DFT results

tetragonal Ba₂Au₅Ga₂ (P4/mmm); r2SCAN meta-GGA; ΔE_hull 108 meV/atom; E_coh per atom 3.54 eV atom⁻¹; electronic density of states at the Fermi level N(EF) 0.33 per eV per atom; bare electronic specific heat coefficient γ 6.93 mJ/(mol K²); crystallographic density Dx 10.54 g/cm3; energy of formation including the spin-orbit interaction -0.540 eV atom⁻¹
triclinic Au₃Se₅ (P1); r²SCAN+rVV10; ΔE_hull 104 meV/atom; E_coh per atom 3.08 eV atom⁻¹; electronic density of states at the Fermi level N(EF) 0.07 per eV per atom; bare electronic specific heat coefficient γ 1.28 mJ/(mol K²); crystallographic density Dx 8.12 g/cm3; energy of formation including the spin-orbit interaction 0.036 eV atom⁻¹